DFT results

cubic K2SiH6 in Fm-3m, reaction: release_H2; the RPA on a reaction (on r2SCAN's orbitals); energy to give off H2 by the RPA: 0.43 eV per molecule
orthorhombic Ni2MgO3 in Immm, orthorhombic, at 600 K; r2SCAN+U; lattice thermal conductivity within one 100 nm grain (a): 9.3 W/(m K); lattice thermal conductivity within one 100 nm grain (b): 7.8 W/(m K); lattice thermal conductivity within one 100 nm grain (c): 6.8 W/(m K)
tetragonal AlTiSb in P4/nmm, tetragonal, on the lattice of TiGaSb; r2SCAN meta-GGA; resistivity at 300 K: 51.1 μΩ cm
orthorhombic Pd12P2H5 in Pmm2, orthorhombic, spin-orbit: if heavy; r2SCAN with the coupling to phonons; Sommerfeld coefficient γ in r2SCAN, with any correction for spin-orbit coupling: 20.85 mJ/(mol K²)
monoclinic VTiO4 in Cm, monoclinic; r2SCAN+U; gap slope with pressure: -26.3 meV/GPa; calculated gap slope with log volume: 4.41 eV; calculated least direct gap slope with log volume: 2.59 eV; log moment slope with log volume: 0.46; hydrostatic bulk modulus: 167 GPa
trigonal Ga2CuRbBr8 in P-3, trigonal; r2SCAN + SOC; valence spin splitting: 0.00 meV; valence spin splitting coefficient α: 0.00 eV Å; conduction spin splitting: 0.00 meV; conduction spin splitting coefficient α: 0.00 eV Å
BiCoIrO6 in P42nm; HSE06 hybrid DFT; calculated least direct gap: 1.03 eV
monoclinic TaB3 in C2/m, monoclinic; r2SCAN meta-GGA; absorption of a small sphere in water (400 to 700 nm): 16 μm²/μm³; absorption of a small sphere in water (700 to 1350 nm): 4.9 μm²/μm³
orthorhombic CuGeAsS in Pca21, orthorhombic, temperature: 300; r2SCAN meta-GGA; lattice thermal conductivity in its best direction at 300 K by the Boltzmann equation in r2SCAN: 9.24 W/(m K); mean lattice thermal conductivity with one isotope of each element at 300 K by the Boltzmann equation in r2SCAN: 9.24 W/(m K); share of the heat-carrying phonons' scattering that is by four-phonon collisions at 300 K by the Boltzmann equation in r2SCAN: 11.2 %; free path beyond which half of the heat is carried at 300 K by the Boltzmann equation in r2SCAN: 153.9 nm; lattice thermal conductivity along a at 300 K by the Boltzmann equation in r2SCAN: 9.20 W/(m K); lattice thermal conductivity along b at 300 K by the Boltzmann equation in r2SCAN: 9.01 W/(m K)
triclinic ordered Sr2FeW0.2Mo0.8O6 in P-1, triclinic; r2SCAN+U; sizes of spin moments (with spin-orbit coupling, Mo): 0.46 μB
rhombohedral magnesium thioaluminate (MgAl2S4) in R-3m, rhombohedral, V_Al, in the growth that favours it most; r2SCAN+rVV10 with HSE06 band edges (remark: further charges may be stable); formation energy with Fermi level at valence band top (charge +1): 1.13 eV; formation energy with Fermi level at valence band top (charge 0): 1.97 eV; formation energy with Fermi level at valence band top (charge -1): 2.95 eV; formation energy with Fermi level at valence band top (charge -2): 4.56 eV; formation energy with Fermi level at valence band top (charge -3): 6.16 eV
cubic ordered PbGe0.25Sn0.75 in P-43m, cubic; AM05; density of states within about 0.2 eV of the Fermi level: 0.181 states/eV per atom
cubic AuNi3S in Pm-3m, cubic; GGA-PBEsol; shear modulus (Hill average): 35.79 GPa; Young's modulus (Hill average): 99.96 GPa; elastic constant C11: 356.7 GPa; elastic constant C12: 63.13 GPa; elastic constant C44: 5.78 GPa; Poisson's ratio (Hill average): 0.397
trigonal Ba3Se2S in P-3m1, trigonal, hole-type charge carriers; r2SCAN + SOC; highest power factor over relaxation time (300 K): 16 ×10¹⁰ W/(m K² s); highest power factor over relaxation time (600 K): 35 ×10¹⁰ W/(m K² s); highest power factor over relaxation time (900 K): 48 ×10¹⁰ W/(m K² s)
RbFe2F6 in Pnma; r2SCAN+U shifted to the HSE06 gap; refractive index at 589 nm (along a): 1.56; refractive index at 589 nm (along b): 1.54; refractive index at 589 nm (along c): 1.58
orthorhombic SnLa4SbN in Cmcm, orthorhombic; r2SCAN+rVV10; field gradient Vzz (Sn): -3.04 ×10²¹ V/m²; field gradient's asymmetry (Sn): 0.94; field gradient Vzz (Sb): 4.95 ×10²¹ V/m²; field gradient's asymmetry (Sb): 0.59; quadrupole coupling size (Sb): 65.0 MHz; highest NQR line (Sb): 18.4 MHz
tetragonal MnCeAsO in P4/nmm, tetragonal; HSE06 hybrid DFT; calculated band gap: 1.67 eV
orthorhombic VSc3O4Cl4 in Fmm2, orthorhombic; DFT-LDA (remark: doubtful: it includes the strain energy of another functional's geometry); energy of formation: -2.96 eV per atom
P63/mmc MoS2(0001) on Aem2 Bi2TeO5(100); r2SCAN+rVV10; work of separation: 0.339 J/m²; shortest distance across: 3.19 Å; interface dipole: 0.0675 eV
hexagonal InV4C3 in P63/mmc, hexagonal; r2SCAN meta-GGA; interband ε2 (0.5 eV): 27; interband ε2 (0.75 eV): 28; interband ε2 (1 eV): 35; interband ε2 (1.25 eV): 57; interband ε2 (1.5 eV): 37; interband ε2 (2 eV): 22
triclinic TiNiRb2S4 in P-1, triclinic; HSE06 hybrid DFT; calculated least direct gap: 2.59 eV
triclinic C17H9Cl2NO3Zn in P-1, triclinic; r2SCAN+rVV10; volume: 10.8 Å³ per atom
Cs2HfSe3 in C2/m; r2SCAN+rVV10; calculated least direct gap: 1.96 eV
hexagonal Y2Ge in P-62m, hexagonal; r2SCAN meta-GGA; calculated band gap: 0.00 eV
tetragonal SnRh4Mg3 in P4/mmm, tetragonal; r2SCAN meta-GGA; interband ε2 (0.5 eV): 20; interband ε2 (0.75 eV): 19; interband ε2 (1 eV): 19; interband ε2 (1.25 eV): 19; interband ε2 (1.5 eV): 20; interband ε2 (2 eV): 16
C8H5NiS5 in P21, at 3 GPa; rVV10; calculated band gap: 0.00 eV
orthorhombic Hg2GeO4 in Fddd, orthorhombic, V_Ge; r2SCAN+rVV10 with HSE06 band edges (remark: further charges may be stable); transition level above valence band (-1/-2): 2.13 eV; transition level below conduction band (-1/-2): 0.15 eV
hexagonal Sn3PdCa3Ge2 in P-62m, hexagonal; r2SCAN meta-GGA; reflectance (450 nm): 51 %; reflectance (550 nm): 52 %; reflectance (633 nm): 55 %; reflectance (650 nm): 55 %
cubic NiAl (110)/cubic Cs2SnCl6 (110); r2SCAN+rVV10; shortest distance across: 2.29 Å; interface dipole: 0.50 eV
hexagonal GaTi5 in P-62m, hexagonal; r2SCAN meta-GGA; interband ε2 (3 eV): 15; interband ε2 (5 eV): 6.1
Pt9AuAl2 in P4/mmm; r2SCAN meta-GGA; resistivity times mean free path along worst axis: 18.6 ×10⁻¹⁶ Ω m²
cubic molybdenum diarsenide (MoAs2) in Fd-3m, cubic; GGA-PBEsol; lowest optical phonon at the zone centre (negative if imaginary): 43.05 cm⁻¹